Computed values

We ran r²SCAN+D3(BJ) on In3BN2P2 (P3m1) (under 1.5 GPa pressure) and found that its DOS near EF (about ±0.2 eV) is 0.079 states/eV per atom. We ran full matrix elements in PBEsol, on HSE06's bands on terbium orthovanadate (I41/amd) and found that its hole mobility μh (full matrix elements) is 2 cm² V⁻¹ s⁻¹. We ran r²SCAN on CaCu4Si2 (I4/mcm) and found that its abs(CQ) for Cu is 13.0 MHz, its highest nuclear quadrupole resonance frequency of copper is 6.60 MHz, its electric field gradient (EFG) Vzz at silicon nuclei is -2.43 ×10²¹ V/m² and its electric field gradient asymmetry η at the silicon nucleus is 0.22. When Cs5As2Cl2 (Cmce) is calculated with r²SCAN+rVV10, the abs(CQ) for Cl is 1.08 MHz and the highest nuclear quadrupole resonance frequency of chlorine is 0.543 MHz. We ran r²SCAN on Rb2K2ZnP2 (R-3m) and found that its average volume per atom is 36.3 Å³/atom. When Cu2SnI4 (C2/m) is calculated with r²SCAN+rVV10, the formation energy per atom is -0.28 eV/atom. When Hf4N (Pmna) is calculated with r²SCAN, the average volume per atom is 18.4 Å³/atom. We ran r²SCAN on LaPd2Zn3 (P6/mmm) and found that its unscreened Drude plasma frequency ħω_p is 5.57 eV, its minimum unscreened plasma energy over polarizations is 4.35 eV, its LSPR quality factor −ε′/ε″ (λ = 633 nm) is 1.1, its solar absorptance of an opaque sample is 33 %, its fraction of daylight transmitted by a 10-nm-thick film is 47 % and its mean interband ε″ (800–2500 nm) is 31. We ran r²SCAN on TaNi2Zn (P4/mmm) and found that its reflectance at a wavelength of 450 nm is 44 %, its reflectance at a wavelength of 550 nm is 59 %, its reflectance at a wavelength of 633 nm is 61 % and its reflectance at a wavelength of 650 nm is 61 %. When Ca5Ge5Si2 (C2/m) is calculated with r²SCAN, the mean net atomic charge of Ca from Bader analysis is 1.36 e, the mean net atomic charge of Ge from Bader analysis is -1.11 e and the mean net atomic charge of Si from Bader analysis is -0.64 e. When BaAt2 (P-62m) is calculated with r²SCAN+rVV10, the average QTAIM atomic volume of Ba is 29.7 Å^3 and the average QTAIM atomic volume of At is 52.3 Å^3. We ran r²SCAN on CoPtBe2 (Fm-3m) and found that its wavelength at the reflectance minimum is 440 nm and its reflectivity at the dip wavelength is 49 %. We ran r²SCAN on PdSn3 (Cmcm) and found that its unscreened Drude plasma frequency ħω_p is 6.57 eV, its minimum unscreened plasma energy over polarizations is 6.29 eV, its lowest bulk plasmon energy is 13.73 eV, its LSPR quality factor −ε′/ε″ (λ = 633 nm) is 0.78, its solar absorptance of an opaque sample is 24 % and its fraction of daylight transmitted by a 10-nm-thick film is 16 %. When chalcopyrite copper gallium ditelluride (temperature: 300) is calculated with HSE, the HSE06 κph(300 K) along the crystallographic c axis from the Peierls–Boltzmann equation is 10.25 W/m·K. Experimentally, CuGaTe2 (I-42d) has a thermal conductivity of 0.064 W/(cm K) (chalcopyrite). We ran r²SCAN+rVV10 on a random alloy of PtTe1.48Se0.52 (P-3m1) and found that its average volume per atom is 24.0 Å³/atom. We ran r²SCAN on cadmium pyroborate (P-1) (for T = 300 K) and found that its median phonon MFP for thermal transport is 18 nm, its median vg of heat-carrying phonons is 2.4 km/s and its median lifetime of heat-carrying phonons is 6.6 ps. When Ca2MnN3 (P-1) (at 300 K) is calculated with r²SCAN, the a-axis κph within one 100 nm crystallite is 2.4 W/m·K, the b-axis κph within one 100 nm crystallite is 3.6 W/m·K and the grain-interior phonon thermal conductivity parallel to c at 100 nm grain size is 3.8 W/m·K. When BeO (I4/m) (+1.5% biaxial strain in the (001) plane) is calculated with r²SCAN, the lowest zone-centre optic mode frequency (negative when imaginary) is 255.4 cm-1, the average κL at room temperature is 83.48 W/m·K, the lattice thermal conductivity κ⊥ (normal to c) at room temperature is 70.79 W/m·K, the lattice thermal conductivity κL along c at room temperature is 108.9 W/m·K and the isotopically pure lattice thermal conductivity κ_pure at room temperature, averaged over x, y and z is 83.71 W/m·K. Experimentally, unstrained BeO (P63mc) has a thermal conductivity of 272 W/(m K) (ceramic, 300 K, 2% porosity) and a thermal conductivity of 209 W/(m K) (311 K). Experimentally, unstrained BeO (bromellite, P63mc) has a thermal conductivity of 370 W/(m K) (in the basal plane). We ran r²SCAN+rVV10 on CeY2I6 (C2/m) and found that its electric field gradient (EFG) Vzz at yttrium nuclei is -1.55 ×10²¹ V/m² and its electric field gradient asymmetry η at the yttrium nucleus is 0.67. When Pb2Y2O7 (Fd-3m) is calculated with r²SCAN, the G is 78 GPa and the Young's modulus (Y) is 201 GPa. We ran HSE on the nitrogen-yttrium pair (N(O)–Y(Al)) in sapphire (aluminum(III) oxide) (remark: N_O–Y_Al(+4) may not be converged; the host may rearrange around N_O–Y_Al(+4)) and found that its E_bind (N(O)³⁺ + Y(Al)⁺ -> (N(O)-Y(Al))⁴⁺, positive = bound) is 0.83 eV. When Zr3Be5Si (P-6m2) (element: Si) is calculated with r²SCAN, the surface energy γ of the lowest-energy face in its most stable termination is 1.87 J m⁻², the work function Φ for the most stable facet and termination is 3.18 eV and the exposed Si fraction on the most stable surface (top view) is 0.00 %. We ran r²SCAN+rVV10 on Hf3Te2 (I4/mmm) and found that its formation energy per atom is -0.71 eV/atom. We ran r²SCAN+U on iron(III) borate (Pnma) (for T = 300 K) and found that its frequency at 50% cumulative lattice thermal conductivity for 100 nm grains is 127 cm-1 and its frequency at 90% cumulative lattice thermal conductivity for 100 nm grains is 264 cm-1.